Calculated properties

| Crystal | Space group | Case | Functional | Remark | Result |
|---|---|---|---|---|---|
| Sr4Al6O12S | I-43m | - | r2SCAN meta-GGA | - | mean on site force constant (Sr) 106 N/m; mean on site force constant (Al) 489 N/m; mean on site force constant (O) 284 N/m; mean on site force constant (S) 65 N/m |
| PdAgAu | No. 12 | - | r2SCAN meta-GGA | - | field gradient Vzz (Pd) 0.99 ×10²¹ V/m²; field gradient's asymmetry (Pd) 0.17; quadrupole coupling size (Pd) 15.8 MHz; highest NQR line (Pd) 4.72 MHz; field gradient Vzz (Ag) -3.16 ×10²¹ V/m²; field gradient's asymmetry (Ag) 0.16 |
| Na4CdU3N8 | No. 166 | U antisite on the Cd site (U_{Cd}) | HSE06 hybrid DFT | - | transition level above valence band (+4/+3) 0.42 eV; transition level below conduction band (+4/+3) 1.86 eV |
| ScTaRu2 | No. 123 | - | r2SCAN meta-GGA | - | mean Bader basin volume (Sc) 9.3 Å³; mean Bader basin volume (Ta) 14.2 Å³; mean Bader basin volume (Ru) 20.0 Å³ |
| PdNiSi2 | No. 123 | on the lattice of PdNiGa2 | r2SCAN meta-GGA | - | density of states within about 0.2 eV of the Fermi level 0.363 states/eV per atom; mean Fermi velocity 6.809 10⁵ m/s; Drude plasma energy (mean over directions) 6.518 eV; Drude plasma energy (in the basal plane) 6.605 eV; Drude plasma energy (along c) 6.340 eV; resistivity times mean free path, ρλ (mean over directions) 9.650 10⁻¹⁶ Ω m² |
| TiMo | No. 59 | - | r2SCAN meta-GGA | - | mean Bader basin volume (Ti) 12.6 Å³; mean Bader basin volume (Mo) 19.5 Å³ |
| Hf3Pd4 | R-3 | - | r2SCAN meta-GGA | - | width of hyperbolic range 0.00 eV; mean interband ε2 from 800 to 2500 nm 43 |
| Pd6Pt2Ge | No. 2 | - | r2SCAN meta-GGA | - | colour CIELAB (L*) 85; colour CIELAB (a*) 0.00; colour CIELAB (b*) 4; colour CIELAB (C*) 4 |
| TiSeSN3Cl2 | No. 2 | - | vdW-DF | - | calculated band gap 0.00 eV |
| C4H11NO4 | No. 29 | - | r2SCAN+rVV10 | - | mean Bader basin volume (C) 7.8 Å³; mean Bader basin volume (H) 4.7 Å³; mean Bader basin volume (O) 16.1 Å³; mean Bader basin volume (N) 8.6 Å³ |
| MnH2Br6 | No. 15 | - | r2SCAN + SOC | - | spin magnetisation 0.15 T |
| orthorhombic SrSnO3(010) on orthorhombic SrHfO3(010) | - | - | r2SCAN+rVV10 with HSE06 band edges | - | valence offset (film less substrate) -0.05 eV; conduction offset (film less substrate) -2.22 eV |
| TaNb2VN4 | No. 156 | (11-20) surface plane, 7.2 Å film | optPBE-vdW | - | magnetic moment 0.01 μB per atom |
| La8Al | I4/mmm | - | r2SCAN meta-GGA | - | formation energy -0.05 eV per atom |
| RbCeBr3 | No. 62 | - | r2SCAN+U | - | site moments (Ce) 1.39 μB |
| Sc2Te2Se | No. 9 | +4.5% shear strain between [010] and [001] | HSE06 hybrid DFT | - | calculated smallest direct gap 1.335 eV; energy relative to the unstrained cell 6.457 meV/atom; shear stress 1.623 GPa |
| C16H32Co3N6O16S2 | No. 2 | - | r2SCAN+rVV10 | - | magnetic moment 0.00 μB per atom |
| LaAuAg | No. 107 | - | vdW-DF | - | density of states within about 0.2 eV of the Fermi level 0.598 states/eV per atom; mean Fermi velocity 5.596 10⁵ m/s |
| Ba8Pt2Au3 | C2/m | - | r2SCAN meta-GGA | - | nearest neighbours (Ba–Pt) 3.09 Å; nearest neighbours (Ba–Au) 3.23 Å |
| ZnSnO3 (zinc tin trioxide) | No. 30 | neutral missing O atom (v_{O}) (site 2 of 4), 40-atom cell, from the pure elements | DFT-LDA | doubtful: it includes the strain energy of another functional's geometry | formation energy 3.79 eV |
| NaCoF6 | R-3 | on the lattice of NaIrF6 | r2SCAN meta-GGA | - | lowest optical phonon at the zone centre (negative if imaginary) 45.75 cm⁻¹ |
| RbCd(NO2)3 | No. 146 | - | r2SCAN meta-GGA | - | powder d 4.57 pm/V; largest d with pump and harmonic polarised alike 7.29 pm/V; Miller ratio 0.834 pm/V |
| RbTlGe2Te3 | No. 198 | - | mBJ | - | calculated excess of the least direct gap over the band gap in mBJ 0.06 eV |
| InGaAlSb3 | No. 44 | (001) surface plane, top layer In, then Sb and Al, from the bulk band edges | r2SCAN+rVV10 | - | surface ionization energy 4.19 eV |